DFT results

r²SCAN run on Mn2TiSe4 in Cm finished: constant-volume heat capacity (Cv, 50 K) = 60.9 J/(mol K), constant-volume heat capacity (Cv, 100 K) = 123.2 J/(mol K), constant-volume heat capacity (Cv, 200 K) = 158.2 J/(mol K), constant-volume heat capacity (Cv, 298 K) = 167.3 J/(mol K), constant-volume heat capacity (Cv, 600 K) = 172.9 J/(mol K), constant-volume heat capacity (Cv, 1000 K) = 173.6 J/(mol K)
r2SCAN+rVV10 run on orthorhombic Cs3 Nb1 Se4 in Pnma finished: constant-volume heat capacity (Cv, 50 K) = 120.0 J/(mol K), constant-volume heat capacity (Cv, 100 K) = 160.0 J/(mol K), constant-volume heat capacity (Cv, 200 K) = 184.8 J/(mol K), constant-volume heat capacity (Cv, 298 K) = 192.0 J/(mol K), constant-volume heat capacity (Cv, 600 K) = 197.6 J/(mol K), constant-volume heat capacity (Cv, 1000 K) = 199.2 J/(mol K)
r2SCAN+rVV10 run on InSb-IV in Cmcm finished: constant-volume heat capacity (Cv, 50 K) = 30.6 J/(mol K), constant-volume heat capacity (Cv, 100 K) = 43.2 J/(mol K), constant-volume heat capacity (Cv, 200 K) = 48.0 J/(mol K), constant-volume heat capacity (Cv, 298 K) = 49.0 J/(mol K), constant-volume heat capacity (Cv, 600 K) = 49.6 J/(mol K), constant-volume heat capacity (Cv, 1000 K) = 49.8 J/(mol K) [expt.: InSb (F-43m): heat capacity 49.6 J/(mol K) (300 K, listed as cv)]
r²SCAN run on rhombohedral Ca3 Li1 O6 Ru1 in R-3c finished: vib. entropy (50 K) = 9 J/(mol K), vib. entropy (100 K) = 46 J/(mol K), vib. entropy (200 K) = 140 J/(mol K), vib. entropy (298 K) = 220 J/(mol K), vib. entropy (600 K) = 388 J/(mol K), vib. entropy (1000 K) = 524 J/(mol K)
r2SCAN+rVV10 run on Rb2RhBr2Cl4 in I4/mmm finished: E_above_hull = 23 meV/atom, cohesion energy = 3.15 eV atom⁻¹, density of states at the Fermi level = 0.54 per eV per atom, unrenormalized Sommerfeld coefficient γ0 = 11.52 mJ/(mol K²), ρ = 3.91 g/cm^3
a learned potential, harmonic, at constant volume, without any electrons' part, on a structure that the potential relaxed and DFT didn't run on rhombohedral Cd14 Ga3 La2 in R-3m, element: La finished: harmonic heat capacity at 298 K by a learned potential = 464 J/(mol K)
r²SCAN run on NiAs-type FeN in P6₃/mmc finished: E_above_hull = 172 meV/atom, cohesion energy = 4.70 eV atom⁻¹, density of states at the Fermi level = 0.26 per eV per atom, unrenormalized Sommerfeld coefficient γ0 = 1.24 mJ/(mol K²), ρ = 6.69 g/cm^3
r²SCAN run on cubic Ag1 La4 Pt1 in F-43m finished: E_above_hull = 21 meV/atom, cohesion energy = 4.58 eV atom⁻¹, density of states at the Fermi level = 1.06 per eV per atom, unrenormalized Sommerfeld coefficient γ0 = 14.94 mJ/(mol K²), ρ = 7.83 g/cm^3, formation energy per atom including spin-orbit coupling = -0.533 eV atom⁻¹
r²SCAN run on monoclinic Al3 C3 Cr4 Mo2 in C2/c finished: E_above_hull = 29 meV/atom, cohesion energy = 5.04 eV atom⁻¹, density of states at the Fermi level = 0.44 per eV per atom, unrenormalized Sommerfeld coefficient γ0 = 12.5 mJ/(mol K²), ρ = 6.05 g/cm^3
first-order quasi-harmonic phonons in HSE06 (with r2SCAN's k-mesh correction) run on trigonal Al2 O11 Ta6 in P-3m1 finished: average linear thermal expansion coefficient at 300 K (HSE06) = 3.9 ×10⁻⁶ K⁻¹, HSE06 mean CLTE, 300 K to 1000 K = 5.0 ×10⁻⁶ K⁻¹, average Grüneisen parameter at 300 K (HSE06) = 0.96, HSE06-calculated thermal pressure slope αV·KT at 300 K = 2.54 MPa/K, KR (300 K, HSE06) = 217.5 GPa, HSE06 isobaric heat capacity at 300 K = 353 J/(mol K)
r²SCAN run on Y2CuAu3 in P4mm finished: E_above_hull = 55 meV/atom, cohesion energy = 4.46 eV atom⁻¹, density of states at the Fermi level = 0.36 per eV per atom, unrenormalized Sommerfeld coefficient γ0 = 5.10 mJ/(mol K²), ρ = 11.43 g/cm^3, formation energy per atom including spin-orbit coupling = -0.742 eV atom⁻¹
r2SCAN+U run on FeV(PO4)2F2 in P-1 finished: constant-volume heat capacity (Cv, 50 K) = 28 J/(mol K), constant-volume heat capacity (Cv, 100 K) = 88 J/(mol K), constant-volume heat capacity (Cv, 200 K) = 181 J/(mol K), constant-volume heat capacity (Cv, 298 K) = 235 J/(mol K), constant-volume heat capacity (Cv, 600 K) = 305 J/(mol K), constant-volume heat capacity (Cv, 1000 K) = 332 J/(mol K)
PBEsol+DMFT run on Zr2NbSi2 in P4/mbm, -2.4% uniaxial strain along [110] finished: Sommerfeld parameter γ = 4.670 mJ/(mol K²)
PBEsol+DMFT run on tetragonal Sn2 Ti1 in I4/mcm finished: Sommerfeld parameter γ = 5.358 mJ/(mol K²)
r²SCAN run on rammelsbergite (NiAs₂) finished: constant-volume heat capacity (Cv, 50 K) = 13.5 J/(mol K), constant-volume heat capacity (Cv, 100 K) = 40.2 J/(mol K), constant-volume heat capacity (Cv, 200 K) = 62.7 J/(mol K), constant-volume heat capacity (Cv, 298 K) = 69.0 J/(mol K), constant-volume heat capacity (Cv, 600 K) = 73.2 J/(mol K), constant-volume heat capacity (Cv, 1000 K) = 74.4 J/(mol K)
r²SCAN run on tetragonal Au1 Hf2 Nb2 in I4/mmm finished: E_above_hull = 3 meV/atom, cohesion energy = 6.08 eV atom⁻¹, density of states at the Fermi level = 0.74 per eV per atom, unrenormalized Sommerfeld coefficient γ0 = 8.70 mJ/(mol K²), ρ = 12.83 g/cm^3, formation energy per atom including spin-orbit coupling = -0.291 eV atom⁻¹
r²SCAN run on orthorhombic Al1 Ga2 Y6 in Immm finished: E_above_hull = 0.0 meV/atom, cohesion energy = 4.26 eV atom⁻¹, density of states at the Fermi level = 0.43 per eV per atom, unrenormalized Sommerfeld coefficient γ0 = 9.18 mJ/(mol K²), ρ = 4.74 g/cm^3
PBEsol+DMFT run on trigonal C4 Si2 Ti1 W1 in P3m1 finished: Sommerfeld parameter γ = 7.072 mJ/(mol K²)
r²SCAN run on orthorhombic Ge1 Pt1 U1 in Imm2 finished: E_above_hull = 0.0 meV/atom, cohesion energy = 5.88 eV atom⁻¹, density of states at the Fermi level = 0.47 per eV per atom, unrenormalized Sommerfeld coefficient γ0 = 3.33 mJ/(mol K²), ρ = 13.96 g/cm^3, formation energy per atom including spin-orbit coupling = -0.868 eV atom⁻¹
r²SCAN run on cubic Cr4 Hf1 W1 in F-43m finished: E_above_hull = 213 meV/atom, cohesion energy = 4.54 eV atom⁻¹, density of states at the Fermi level = 0.80 per eV per atom, unrenormalized Sommerfeld coefficient γ0 = 11.34 mJ/(mol K²), ρ = 11.51 g/cm^3, formation energy per atom including spin-orbit coupling = 0.172 eV atom⁻¹
r²SCAN run on Cu₂Sb with Ag substituted for 1 of the 16 Cu atoms and Zn for 2 of the 8 Sb atoms finished: relative formation volume ΔVf/V_elements = -7.88 %, formation energy relative to the pure elements = 0.0562 eV/atom, energy with respect to the most stable combination of other phases = 0.075 eV/atom
r²SCAN run on monoclinic Ce4 Ge5 Si2 in P2/m finished: E_above_hull = 5 meV/atom, cohesion energy = 4.81 eV atom⁻¹, density of states at the Fermi level = 0.50 per eV per atom, unrenormalized Sommerfeld coefficient γ0 = 12.9 mJ/(mol K²), ρ = 6.56 g/cm^3
PBEsol+DMFT run on tetragonal Au1 Pd1 Sn4 in I-4m2 finished: Sommerfeld parameter γ = 6.114 mJ/(mol K²)
PBEsol+DMFT run on Co4Ni5 in I4/mmm, (001) surface, 3.5 Å film finished: Sommerfeld parameter γ = 416.34 mJ/(mol K²)